{"compound": "Cs2Pt3Te4", "space_group": "Fmmm, #69", "method": "r²SCAN", "volume of the conventional unit cell [Å³]": 1250, "number of formula units Z": 4}
{"compound": "Sb2CuCS2", "space_group": "Cm", "method": "GGA-PBEsol", "volume of the conventional unit cell (12 atoms) [Å³]": 219.7, "volume per atom [Å³]": 18.31}
{"compound": "CuSbTe2 (copper antimony ditelluride)", "space_group": "R-3m, #166", "method": "MACE-MPA-0 (machine-learned potential)", "volume of the conventional unit cell (hexagonal axes) [Å³]": 442.3, "number of atoms in the cell": 12}
{"compound": "NaH6AsO6", "space_group": "R3, #146", "method": "r²SCAN+rVV10", "volume of the conventional unit cell (hexagonal axes, Z = 3) [Å³]": 337.3, "volume per atom [Å³]": 8.030}
{"compound": "C14H9ClN2", "space_group": "P2_1, #4", "method": "r²SCAN+rVV10", "volume of the conventional unit cell (Z = 2) [Å³]": 522.1}
{"compound": "RbNaLi2O2", "space_group": "P4/nmm, #129", "method": "r²SCAN", "volume of the conventional unit cell [Å³]": 157.2, "number of atoms in the cell": 12}
{"compound": "ZrNi3Ge2Si2", "space_group": "Pm, #6", "method": "r²SCAN", "volume of the conventional unit cell [Å³]": 114.4, "number of atoms in the cell": 8}
{"compound": "ZrTiFe4", "space_group": "F-43m", "method": "r²SCAN", "volume of the conventional unit cell [Å³]": 338.4, "number of formula units Z": 4}
{"compound": "Sc2TeS", "space_group": "R3m", "method": "GGA-PBEsol", "volume of the conventional unit cell (hexagonal axes) [Å³]": 243.2, "number of formula units Z": 3, "volume per atom [Å³]": 20.27}
{"compound": "Cu2MoCl6", "space_group": "R3", "method": "r²SCAN+D3(BJ)", "volume of the conventional unit cell (hexagonal axes) [Å³]": 585.4, "number of atoms in the cell": 27, "volume per atom [Å³]": 21.68}
{"compound": "Na2ZnGeO4", "space_group": "Pc, #7", "method": "HSE", "volume of the conventional unit cell (16 atoms) [Å³]": 214.2}
{"compound": "BaTiPb2O6", "space_group": "P4mm", "method": "GGA-PBEsol", "volume of the conventional unit cell [Å³]": 145.0, "number of formula units Z": 1}
{"compound": "CdHgSSe", "space_group": "R3m", "method": "PET-OMat-S (machine-learned potential)", "volume of the conventional unit cell (hexagonal axes) [Å³]": 341.1, "number of formula units Z": 3}
{"compound": "IrAg2CuAl4", "space_group": "P3m1, #156", "method": "r²SCAN", "volume of the conventional unit cell [Å³]": 125.6, "number of atoms in the cell": 8}
{"compound": "Cs2PbB6O12", "space_group": "P-3, #147", "method": "r²SCAN+rVV10", "volume of the conventional unit cell [Å³]": 312.3, "number of atoms in the cell": 21}
{"compound": "α-cristobalite silicon(IV) oxide", "space_group": "P4_12_12, #92", "method": "MACE-MPA-0 (machine-learned potential)", "volume of the conventional unit cell (12 atoms) [Å³]": 186.1}
{"compound": "hexagonal close-packed lutecium", "method": "vdW-DF2", "volume of the conventional unit cell (2 atoms) [Å³]": 59.98, "volume per atom [Å³]": 29.99}
{"compound": "PtCu", "space_group": "Pm-3m, #221", "method": "HSE", "volume of the conventional unit cell [Å³]": 26.99, "number of formula units Z": 1}
{"compound": "Ba3Lu4O9", "space_group": "R32", "method": "r²SCAN", "volume of the conventional unit cell (hexagonal axes, Z = 3) [Å³]": 775.9}
{"compound": "Ra2CoNbO6", "space_group": "I4/mmm, #139", "method": "r²SCAN+U", "volume of the conventional unit cell (20 atoms) [Å³]": 280.0}
{"compound": "BaAg2Zn3", "space_group": "Cmcm, #63", "method": "r²SCAN", "volume of the conventional unit cell [Å³]": 515.0, "number of formula units Z": 4, "volume per atom [Å³]": 21.46}
{"compound": "Cu5Zn4In", "space_group": "P4/mmm, #123", "method": "r²SCAN+D3(BJ)", "volume of the conventional unit cell (Z = 1) [Å³]": 129.6}
{"compound": "TbPt2Al", "space_group": "P6_3/mmc, #194", "method": "r²SCAN", "volume of the conventional unit cell [Å³]": 149.4, "number of atoms in the cell": 8, "volume per atom [Å³]": 18.67}
{"compound": "L12 Zr3Al", "method": "r²SCAN", "volume of the conventional unit cell (Z = 1) [Å³]": 83.84}